Calculations on valence-band holes in KNa2AuO2 (space group Pnnm, No. 58) with HSE06 with spin–orbit coupling (remark: The holes are so heavy that they may hop rather than move in bands, which the calculation assumes) yield a Seebeck coefficient α for a doping density of 1e+18/cm³ at 300 K of 785 μV/K, a Seebeck coefficient α for a doping density of 1e+19/cm³ at 300 K of 587 μV/K, a Seebeck coefficient α for a doping density of 1e+20/cm³ at 300 K of 388 μV/K and a Seebeck coefficient α for a doping density of 1e+21/cm³ at 300 K of 192 μV/K. With HSE06 with spin–orbit coupling, we obtain for valence-band holes in LiYGa4 (space group P-6m2, No. 187) a Seebeck coefficient α for a doping density of 1e+18/cm³ at 300 K of -14 μV/K, a Seebeck coefficient α for a doping density of 1e+19/cm³ at 300 K of -14 μV/K, a Seebeck coefficient α for a doping density of 1e+20/cm³ at 300 K of -12 μV/K and a Seebeck coefficient α for a doping density of 1e+21/cm³ at 300 K of 15 μV/K. With r2SCAN with spin–orbit coupling, we obtain for valence-band holes in BaAuSe3 (space group P21/m, No. 11) (remark: The undoped crystal's own electrons and holes change the coefficient by 10 μV/K or more up to 10²¹ per cm³ at 300 K, up to 10²¹ at 600 K and up to 10²¹ at 900 K, and the second set's often at heavier doping and lower temperature too. Those values, of which some even have their sign reversed, hang on the overlap, and on giving electrons and holes the same relaxation time. r2SCAN can close a real gap. HSE06 gives these bands no gap) a Seebeck coefficient α for a doping density of 1e+18/cm³ at 300 K of 0 μV/K, a Seebeck coefficient α for a doping density of 1e+19/cm³ at 300 K of 0 μV/K, a Seebeck coefficient α for a doping density of 1e+20/cm³ at 300 K of 1 μV/K and a Seebeck coefficient α for a doping density of 1e+21/cm³ at 300 K of -5 μV/K. With HSE06 with spin–orbit coupling, we obtain for n-type carriers in BiSe2 (bismuth diselenide) (space group C2/m, No. 12) a Seebeck coefficient α for a doping density of 1e+18/cm³ at 300 K of -317 μV/K, a Seebeck coefficient α for a doping density of 1e+19/cm³ at 300 K of -147 μV/K, a Seebeck coefficient α for a doping density of 1e+20/cm³ at 300 K of -91 μV/K and a Seebeck coefficient α for a doping density of 1e+21/cm³ at 300 K of -31 μV/K. Calculations on holes in perovskite KZnF3 (space group Pm-3m) with r2SCAN with spin–orbit coupling yield a Seebeck coefficient α for a doping density of 1e+18/cm³ at 300 K of 723 μV/K, a Seebeck coefficient α for a doping density of 1e+19/cm³ at 300 K of 524 μV/K, a Seebeck coefficient α for a doping density of 1e+20/cm³ at 300 K of 326 μV/K and a Seebeck coefficient α for a doping density of 1e+21/cm³ at 300 K of 130 μV/K. Calculations on n-type carriers in alpha-yttrium disilicate with HSE06 with spin–orbit coupling yield a Seebeck coefficient α for a doping density of 1e+18/cm³ at 300 K of -420 μV/K, a Seebeck coefficient α for a doping density of 1e+19/cm³ at 300 K of -230 μV/K and a Seebeck coefficient α for a doping density of 1e+20/cm³ at 300 K of -82 μV/K. Calculations on valence-band holes in RuGa2 (space group Fddd, No. 70) with r2SCAN with spin–orbit coupling (remark: The undoped crystal's own electrons and holes change the coefficient by 10 μV/K or more up to 10¹⁹ per cm³ at 600 K and up to 10¹⁹ at 900 K, and the second set's often at heavier doping and lower temperature too. Those values hang on the gap, and on giving electrons and holes the same relaxation time. HSE06 gives these bands a gap of 0.59 eV) yield a Seebeck coefficient α for a doping density of 1e+18/cm³ at 300 K of 294 μV/K, a Seebeck coefficient α for a doping density of 1e+19/cm³ at 300 K of 124 μV/K and a Seebeck coefficient α for a doping density of 1e+20/cm³ at 300 K of 54 μV/K. Calculations on n-type carriers in Ba5Ta2O9(O2) (space group C2/c, No. 15) with r2SCAN with spin–orbit coupling yield a Seebeck coefficient α for a doping density of 1e+18/cm³ at 300 K of -595 μV/K, a Seebeck coefficient α for a doping density of 1e+19/cm³ at 300 K of -397 μV/K, a Seebeck coefficient α for a doping density of 1e+20/cm³ at 300 K of -203 μV/K and a Seebeck coefficient α for a doping density of 1e+21/cm³ at 300 K of -55 μV/K. With r2SCAN with spin–orbit coupling, we obtain for valence-band holes in argyrodite Li6O(PO4)Br (remark: The holes are so heavy that they may hop rather than move in bands, which the calculation assumes) a Seebeck coefficient α for a doping density of 1e+18/cm³ at 300 K of 833 μV/K, a Seebeck coefficient α for a doping density of 1e+19/cm³ at 300 K of 635 μV/K, a Seebeck coefficient α for a doping density of 1e+20/cm³ at 300 K of 437 μV/K and a Seebeck coefficient α for a doping density of 1e+21/cm³ at 300 K of 241 μV/K. With r2SCAN with spin–orbit coupling, we obtain for n-type carriers in AgSbTeO6 (space group P-31c, No. 163) (remark: The undoped crystal's own electrons and holes change the coefficient by 10 μV/K or more up to 10¹⁸ per cm³ at 600 K and up to 10¹⁹ at 900 K, and the second set's often at heavier doping and lower temperature too. Those values hang on the gap, and on giving electrons and holes the same relaxation time. r2SCAN usually makes a gap too narrow. HSE06 gives these bands a gap of 1.85 eV) a Seebeck coefficient α for a doping density of 1e+18/cm³ at 300 K of -359 μV/K, a Seebeck coefficient α for a doping density of 1e+19/cm³ at 300 K of -173 μV/K and a Seebeck coefficient α for a doping density of 1e+20/cm³ at 300 K of -49 μV/K. With HSE06 with spin–orbit coupling, we obtain for valence-band holes in K2Sn2O3 (space group I213, No. 199) a Seebeck coefficient α for a doping density of 1e+18/cm³ at 300 K of 318 μV/K, a Seebeck coefficient α for a doping density of 1e+19/cm³ at 300 K of 140 μV/K and a Seebeck coefficient α for a doping density of 1e+20/cm³ at 300 K of 39 μV/K. With r2SCAN with spin–orbit coupling, we obtain for valence-band holes in NdCuOTe (space group P4/nmm, No. 129) a Seebeck coefficient α for a doping density of 1e+18/cm³ at 300 K of 446 μV/K, a Seebeck coefficient α for a doping density of 1e+19/cm³ at 300 K of 255 μV/K, a Seebeck coefficient α for a doping density of 1e+20/cm³ at 300 K of 110 μV/K and a Seebeck coefficient α for a doping density of 1e+21/cm³ at 300 K of 43 μV/K. Calculations on n-type carriers in CuSi2P3 (space group Cc, No. 9) with HSE06 with spin–orbit coupling yield a Seebeck coefficient α for a doping density of 1e+18/cm³ at 300 K of -446 μV/K, a Seebeck coefficient α for a doping density of 1e+19/cm³ at 300 K of -254 μV/K, a Seebeck coefficient α for a doping density of 1e+20/cm³ at 300 K of -112 μV/K and a Seebeck coefficient α for a doping density of 1e+21/cm³ at 300 K of -34 μV/K. Calculations on n-type carriers in Sr3Ga2N4 (space group Pnna, No. 52) with r2SCAN with spin–orbit coupling yield a Seebeck coefficient α for a doping density of 1e+18/cm³ at 300 K of -329 μV/K, a Seebeck coefficient α for a doping density of 1e+19/cm³ at 300 K of -149 μV/K and a Seebeck coefficient α for a doping density of 1e+20/cm³ at 300 K of -41 μV/K. With HSE06 with spin–orbit coupling, we obtain for valence-band holes in Ga2GeO4 (space group Ama2, No. 40) a Seebeck coefficient α for a doping density of 1e+18/cm³ at 300 K of 698 μV/K, a Seebeck coefficient α for a doping density of 1e+19/cm³ at 300 K of 500 μV/K, a Seebeck coefficient α for a doping density of 1e+20/cm³ at 300 K of 305 μV/K and a Seebeck coefficient α for a doping density of 1e+21/cm³ at 300 K of 126 μV/K. Calculations on valence-band holes in Cs2PbCl6 (cesium hexachloroplumbate(IV)) (space group Fm-3m, No. 225) with r2SCAN with spin–orbit coupling yield a Seebeck coefficient α for a doping density of 1e+18/cm³ at 300 K of 730 μV/K, a Seebeck coefficient α for a doping density of 1e+19/cm³ at 300 K of 532 μV/K, a Seebeck coefficient α for a doping density of 1e+20/cm³ at 300 K of 335 μV/K and a Seebeck coefficient α for a doping density of 1e+21/cm³ at 300 K of 147 μV/K. Calculations on n-type carriers in NH4BePO4 (ammonium beryllium phosphate) (space group Pna21, No. 33) with r2SCAN with spin–orbit coupling yield a Seebeck coefficient α for a doping density of 1e+18/cm³ at 300 K of -414 μV/K, a Seebeck coefficient α for a doping density of 1e+19/cm³ at 300 K of -223 μV/K and a Seebeck coefficient α for a doping density of 1e+20/cm³ at 300 K of -73 μV/K. Calculations on n-type carriers in Cs2Al2O(PO4)2 (space group P-1, No. 2) with HSE06 with spin–orbit coupling yield a Seebeck coefficient α for a doping density of 1e+18/cm³ at 300 K of -392 μV/K, a Seebeck coefficient α for a doping density of 1e+19/cm³ at 300 K of -202 μV/K and a Seebeck coefficient α for a doping density of 1e+20/cm³ at 300 K of -63 μV/K. Calculations on n-type carriers in K2Sn(OH)6 (potassium stannate trihydrate) (space group R-3, No. 148) with HSE06 with spin–orbit coupling yield a Seebeck coefficient α for a doping density of 1e+18/cm³ at 300 K of -385 μV/K, a Seebeck coefficient α for a doping density of 1e+19/cm³ at 300 K of -196 μV/K and a Seebeck coefficient α for a doping density of 1e+20/cm³ at 300 K of -60 μV/K. With r2SCAN with spin–orbit coupling, we obtain for n-type carriers in Sr3Al2Ge2 (space group Immm, No. 71) (remark: The undoped crystal's own electrons and holes change the coefficient by 10 μV/K or more up to 10²¹ per cm³ at 300 K, up to 10²¹ at 600 K and up to 10²¹ at 900 K, and the second set's often at heavier doping and lower temperature too. Those values hang on the overlap, and on giving electrons and holes the same relaxation time. r2SCAN can close a real gap. HSE06 gives these bands no gap) a Seebeck coefficient α for a doping density of 1e+18/cm³ at 300 K of -2 μV/K, a Seebeck coefficient α for a doping density of 1e+19/cm³ at 300 K of -2 μV/K, a Seebeck coefficient α for a doping density of 1e+20/cm³ at 300 K of -2 μV/K and a Seebeck coefficient α for a doping density of 1e+21/cm³ at 300 K of 0 μV/K. Calculations on valence-band holes in MoTe2 (molybdenum ditelluride) (space group P-6m2, No. 187) with r2SCAN with spin–orbit coupling (remark: The undoped crystal's own electrons and holes change the coefficient by 10 μV/K or more up to 10¹⁹ per cm³ at 900 K, and the second set's often at heavier doping and lower temperature too. Those values hang on the gap, and on giving electrons and holes the same relaxation time. r2SCAN usually makes a gap too narrow. HSE06 gives these bands a gap of 1.17 eV) yield a Seebeck coefficient α for a doping density of 1e+18/cm³ at 300 K of 582 μV/K, a Seebeck coefficient α for a doping density of 1e+19/cm³ at 300 K of 385 μV/K, a Seebeck coefficient α for a doping density of 1e+20/cm³ at 300 K of 200 μV/K and a Seebeck coefficient α for a doping density of 1e+21/cm³ at 300 K of 65 μV/K. With HSE06 with spin–orbit coupling, we obtain for valence-band holes in Ba2Ca2P2O (space group I4/mmm, No. 139) a Seebeck coefficient α for a doping density of 1e+18/cm³ at 300 K of 404 μV/K, a Seebeck coefficient α for a doping density of 1e+19/cm³ at 300 K of 218 μV/K and a Seebeck coefficient α for a doping density of 1e+20/cm³ at 300 K of 99 μV/K. With HSE06 with spin–orbit coupling, we obtain for n-type carriers in Cs2PtH6 (space group Fm-3m, No. 225) a Seebeck coefficient α for a doping density of 1e+18/cm³ at 300 K of -599 μV/K, a Seebeck coefficient α for a doping density of 1e+19/cm³ at 300 K of -402 μV/K, a Seebeck coefficient α for a doping density of 1e+20/cm³ at 300 K of -212 μV/K and a Seebeck coefficient α for a doping density of 1e+21/cm³ at 300 K of -71 μV/K. Calculations on holes in LuWO4Cl (space group P-1) with HSE06 with spin–orbit coupling yield a Seebeck coefficient α for a doping density of 1e+18/cm³ at 300 K of 707 μV/K, a Seebeck coefficient α for a doping density of 1e+19/cm³ at 300 K of 508 μV/K, a Seebeck coefficient α for a doping density of 1e+20/cm³ at 300 K of 311 μV/K and a Seebeck coefficient α for a doping density of 1e+21/cm³ at 300 K of 113 μV/K. Calculations on electrons in Ag3CuS2 (space group I41/a) with r2SCAN with spin–orbit coupling yield a Seebeck coefficient α for a doping density of 1e+18/cm³ at 300 K of -454 μV/K, a Seebeck coefficient α for a doping density of 1e+19/cm³ at 300 K of -271 μV/K, a Seebeck coefficient α for a doping density of 1e+20/cm³ at 300 K of -137 μV/K and a Seebeck coefficient α for a doping density of 1e+21/cm³ at 300 K of -32 μV/K. With HSE06 with spin–orbit coupling, we obtain for electrons in Sr3Lu2O6 (space group I4/mmm) a Seebeck coefficient α for a doping density of 1e+18/cm³ at 300 K of -377 μV/K, a Seebeck coefficient α for a doping density of 1e+19/cm³ at 300 K of -189 μV/K, a Seebeck coefficient α for a doping density of 1e+20/cm³ at 300 K of -57 μV/K and a Seebeck coefficient α for a doping density of 1e+21/cm³ at 300 K of -30 μV/K. Calculations on valence-band holes in La2YScS6 (space group P21/c, No. 14) with HSE06 with spin–orbit coupling yield a Seebeck coefficient α for a doping density of 1e+18/cm³ at 300 K of 452 μV/K, a Seebeck coefficient α for a doping density of 1e+19/cm³ at 300 K of 259 μV/K, a Seebeck coefficient α for a doping density of 1e+20/cm³ at 300 K of 101 μV/K and a Seebeck coefficient α for a doping density of 1e+21/cm³ at 300 K of 45 μV/K. With r2SCAN with spin–orbit coupling, we obtain for holes in HfTi2N4 (space group Cmcm) (remark: The undoped crystal's own electrons and holes change the coefficient by 10 μV/K or more up to 10²¹ per cm³ at 300 K, up to 10²¹ at 600 K and up to 10²¹ at 900 K, and the second set's often at heavier doping and lower temperature too. Those values hang on the overlap, and on giving electrons and holes the same relaxation time. r2SCAN can close a real gap. HSE06 gives these bands no gap) a Seebeck coefficient α for a doping density of 1e+18/cm³ at 300 K of 2 μV/K, a Seebeck coefficient α for a doping density of 1e+19/cm³ at 300 K of 2 μV/K, a Seebeck coefficient α for a doping density of 1e+20/cm³ at 300 K of 3 μV/K and a Seebeck coefficient α for a doping density of 1e+21/cm³ at 300 K of 15 μV/K. With r2SCAN with spin–orbit coupling, we obtain for valence-band holes in InGa5As4 (space group R3m, No. 160) (remark: The undoped crystal's own electrons and holes change the coefficient by 10 μV/K or more up to 10²⁰ per cm³ at 300 K, up to 10²⁰ at 600 K and up to 10²⁰ at 900 K, and the second set's often at heavier doping and lower temperature too. Those values, of which some even have their sign reversed, hang on the overlap, and on giving electrons and holes the same relaxation time. r2SCAN can close a real gap. HSE06 gives these bands no gap) a Seebeck coefficient α for a doping density of 1e+18/cm³ at 300 K of -4 μV/K, a Seebeck coefficient α for a doping density of 1e+19/cm³ at 300 K of -4 μV/K, a Seebeck coefficient α for a doping density of 1e+20/cm³ at 300 K of -3 μV/K and a Seebeck coefficient α for a doping density of 1e+21/cm³ at 300 K of -1 μV/K. Calculations on holes in ScAs3S6 (space group P21/m) with r2SCAN with spin–orbit coupling (remark: The undoped crystal's own electrons and holes change the coefficient by 10 μV/K or more up to 10¹⁸ per cm³ at 600 K and up to 10¹⁹ at 900 K, and the second set's often at heavier doping and lower temperature too. Those values, of which some even have their sign reversed, hang on the gap, and on giving electrons and holes the same relaxation time. r2SCAN usually makes a gap too narrow. HSE06 gives these bands a gap of 1.25 eV) yield a Seebeck coefficient α for a doping density of 1e+18/cm³ at 300 K of 558 μV/K, a Seebeck coefficient α for a doping density of 1e+19/cm³ at 300 K of 360 μV/K, a Seebeck coefficient α for a doping density of 1e+20/cm³ at 300 K of 169 μV/K and a Seebeck coefficient α for a doping density of 1e+21/cm³ at 300 K of 12 μV/K. With r2SCAN with spin–orbit coupling, we obtain for valence-band holes in Ca2Sb2O7 (calcium pyroantimonate) (space group Imma, No. 74) a Seebeck coefficient α for a doping density of 1e+18/cm³ at 300 K of 672 μV/K, a Seebeck coefficient α for a doping density of 1e+19/cm³ at 300 K of 474 μV/K, a Seebeck coefficient α for a doping density of 1e+20/cm³ at 300 K of 281 μV/K and a Seebeck coefficient α for a doping density of 1e+21/cm³ at 300 K of 110 μV/K. Calculations on valence-band holes in Ba2SiS4 (barium thiosilicate) (space group Pnma, No. 62) with HSE06 with spin–orbit coupling yield a Seebeck coefficient α for a doping density of 1e+18/cm³ at 300 K of 672 μV/K, a Seebeck coefficient α for a doping density of 1e+19/cm³ at 300 K of 474 μV/K, a Seebeck coefficient α for a doping density of 1e+20/cm³ at 300 K of 278 μV/K and a Seebeck coefficient α for a doping density of 1e+21/cm³ at 300 K of 100 μV/K.